DFT results

r2SCAN+U run on Sc₂Fe₂CoO₇ (P6₃mc) finished: unit cell volume (Z = 2) = 274.1 Å³
GGA-PBEsol run on Sn₂CuAu (P-3m1) finished: unit cell volume (12 atoms) = 244.6 Å³